DFT results

At the r2SCAN meta-GGA level, CdTl4P4Se (No. 160) (under uniaxial strain of +3.6% in the [1-100] direction) shows a ⟨ε⊥⟩ of -0.981 %.